At the LDA level, S3Se5Sn3W (space group #156) shows a unit cell volume of 267.4 Å³ and a number of formula units Z of 1.
According to LDA, N2NbTi2W (space group #99) has a unit cell volume (6 atoms) of 71.19 Å³ and a volume per atom of 11.87 Å³.
At the r2SCAN level, Y3ScC2Se2 (space group P3m1) shows a unit cell volume of 154.7 Å³ and a number of formula units Z of 1.
According to PET-MAD-S 1.6+D3(BJ) (machine-learned potential), Sb2Se3 (space group Pnma) has a unit cell volume (20 atoms) of 557.2 Å³.
At the MS0 level, Ti3RuCoCu (space group P4mm) shows a unit cell volume of 83.04 Å³ and a number of atoms in the cell of 6.
At the optB88-vdW level, As2SSe2 (space group #36) shows a unit cell volume of 538.2 Å³ and a number of formula units Z of 4.
At the r2SCAN level, Au11CaGe (space group #12) shows a unit cell volume (Z = 2) of 494.8 Å³.
According to LDA, HNaNb2O6 (space group #146) has a unit cell volume (hexagonal axes, 30 atoms) of 341.2 Å³ and a volume per atom of 11.37 Å³.